{"compound": "Ga2B3NSb4", "space_group": "R3m", "method": "r2SCAN", "conventional cell volume (hexagonal axes) [Å³]": 587.8, "number of atoms in the cell": 30}
{"compound": "SnCs2Cl2I2", "space_group": "I4/mmm", "method": "r2SCAN", "conventional cell volume [Å³]": 601.5, "number of formula units Z": 2}
{"compound": "CsNCO", "space_group": "R3m", "method": "SevenNet-0 (machine-learned potential)", "conventional cell volume (hexagonal axes, 12 atoms) [Å³]": 325.4, "volume per atom [Å³]": 27.12}
{"compound": "IrB", "space_group": "Cmcm", "method": "PBEsol", "conventional cell volume [Å³]": 88.84, "number of atoms in the cell": 8, "volume per atom [Å³]": 11.10}
{"compound": "Ba4In", "space_group": "I4/m", "method": "PET-OMAD-S (machine-learned potential)", "conventional cell volume [Å³]": 495.9, "number of formula units Z": 2}
{"compound": "tetragonal NaBH4", "space_group": "P42/nmc", "method": "PBEsol", "remark": "doubtful", "conventional cell volume (12 atoms) [Å³]": 106.3}
{"compound": "WMoS3Se", "space_group": "R3m", "method": "rev-vdW-DF2", "conventional cell volume (hexagonal axes) [Å³]": 333.1, "number of formula units Z": 3, "volume per atom [Å³]": 18.50}
{"compound": "cubic perovskite PbCsCl3", "method": "LDA", "conventional cell volume (Z = 1) [Å³]": 171.0}
{"compound": "AcTaO4", "space_group": "I41/a", "method": "r2SCAN", "conventional cell volume (Z = 4) [Å³]": 367.2}
{"compound": "alpha-SnSe", "method": "BLYP", "remark": "it relaxed far from the starting structure", "conventional cell volume (8 atoms) [Å³]": 290.5}
{"compound": "ordered AgIn0.5Al0.5SSe", "space_group": "P1", "method": "r2SCAN50", "conventional cell volume (8 atoms) [Å³]": 193.2, "volume per atom [Å³]": 24.15}
{"compound": "BiAgNi6", "space_group": "P4/mmm", "method": "r2SCAN", "conventional cell volume [Å³]": 103.1, "number of atoms in the cell": 8}